First-principles data

With r2SCAN+rVV10, we obtain for CrF4 (C2/c, no. 15) a unit cell volume of 244.6 Å³ and a number of formula units Z of 4.
Calculations on ZnAg2GeTe3S (Cm, no. 8) with r2SCAN+rVV10 yield a unit cell volume of 440.3 Å³, a number of formula units Z of 2 and a volume per atom of 27.52 Å³.